Computed values

- CaZn3F8 in Cm: DFT (r2SCAN) energy above hull 58 meV/atom, cohesive energy 4.07 eV/atom, density 4.11 g/cm³
- Ca2AgRh3O8 in R3m: DFT (r2SCAN) energy above hull 69 meV/atom, cohesive energy 4.80 eV/atom, density 5.74 g/cm³
- SrCdSbBr in R-3m: r2SCAN+rVV10 energy above hull 25 meV/atom, cohesive energy 3.17 eV/atom, density 5.25 g/cm³, formation energy with spin-orbit coupling -1.280 eV/atom
- K2LaCeS4 in P2/m: r2SCAN+rVV10 energy above hull 0.0 meV/atom, cohesive energy 5.01 eV/atom, density 3.56 g/cm³
- Tl2AlF5 in Cmcm: DFT (r2SCAN) energy above hull 12 meV/atom, cohesive energy 4.44 eV/atom, density 6.06 g/cm³, formation energy with spin-orbit coupling -2.870 eV/atom
- Na2Tl3GaBr6 in C2/m: r2SCAN+rVV10 energy above hull 65 meV/atom, cohesive energy 2.90 eV/atom, density 5.35 g/cm³, formation energy with spin-orbit coupling -1.085 eV/atom
- Ag2TiTe3 in P2_1/m: r2SCAN+rVV10 energy above hull 67 meV/atom, cohesive energy 3.52 eV/atom, density 6.63 g/cm³, formation energy with spin-orbit coupling -0.384 eV/atom
- C8H4ClNO2Te in P2_1/c: r2SCAN+rVV10 energy above hull 429 meV/atom, cohesive energy 5.08 eV/atom, density 2.43 g/cm³, formation energy with spin-orbit coupling -0.063 eV/atom
- Al(SeH)Se in Pm: r2SCAN+rVV10 energy above hull 12 meV/atom, cohesive energy 3.49 eV/atom, density 3.52 g/cm³
- Li2SrMnBr6 in R3: r2SCAN+U+rVV10 energy above hull 50 meV/atom, density 3.93 g/cm³
- TlNiIrCl6 in P312: r2SCAN+U+rVV10 energy above hull 38 meV/atom, density 4.77 g/cm³, formation energy with spin-orbit coupling -0.867 eV/atom
- (CH3NH3)2KRuBr6 in P-3m1: r2SCAN+rVV10 energy above hull 54 meV/atom, cohesive energy 3.43 eV/atom, density 3.22 g/cm³
- Ag3Mo3O9(AsO4) in P-1: DFT (r2SCAN) energy above hull 0.0 meV/atom, cohesive energy 4.81 eV/atom, density 5.52 g/cm³
- alpha-Gd2Mo3O12: DFT (r2SCAN) energy above hull 0.0 meV/atom, cohesive energy 6.17 eV/atom, density 5.64 g/cm³ [observed: Gd2Mo3O12 (phase not stated): density 4.58 g/cm³ (single crystal)]
- YAgTeS in P2_1: r2SCAN+rVV10 energy above hull 92 meV/atom, cohesive energy 4.57 eV/atom, density 5.85 g/cm³, formation energy with spin-orbit coupling -1.296 eV/atom
- C18H10Cr2O6 in P2_1/c: r2SCAN+rVV10 energy above hull 374 meV/atom, cohesive energy 5.47 eV/atom, density 1.86 g/cm³
- Sc3US6 in P21/m: DFT (r2SCAN) energy above hull 18 meV/atom, cohesive energy 5.66 eV/atom, density 4.56 g/cm³, formation energy with spin-orbit coupling -2.119 eV/atom
- CdPoI6 in C2/m: r2SCAN+rVV10 energy above hull 34 meV/atom, cohesive energy 1.94 eV/atom, density 5.41 g/cm³, formation energy with spin-orbit coupling -0.325 eV/atom
- Fe5P6TeO24 in P1: r2SCAN+U energy above hull 62 meV/atom, density 3.64 g/cm³, formation energy with spin-orbit coupling -2.079 eV/atom
- K2Pb2US6 in C2/m: r2SCAN+rVV10 energy above hull 39 meV/atom, cohesive energy 4.15 eV/atom, density 4.79 g/cm³, formation energy with spin-orbit coupling -1.168 eV/atom
- ZrNiIrAl in F-43m: DFT (r2SCAN) energy above hull 21 meV/atom, cohesive energy 6.08 eV/atom, density 10.13 g/cm³, formation energy with spin-orbit coupling -0.806 eV/atom
- NaBa2AcSe4 in P2/m: r2SCAN+rVV10 energy above hull 32 meV/atom, cohesive energy 4.69 eV/atom, density 5.27 g/cm³, formation energy with spin-orbit coupling -2.164 eV/atom
- LiTlPtO4 in Imma: DFT (r2SCAN) energy above hull 71 meV/atom, cohesive energy 4.00 eV/atom, density 8.25 g/cm³, formation energy with spin-orbit coupling -1.044 eV/atom
- Rb2Ge3P3 in C2/m: r2SCAN+rVV10 energy above hull 0.0 meV/atom, cohesive energy 3.44 eV/atom, density 3.72 g/cm³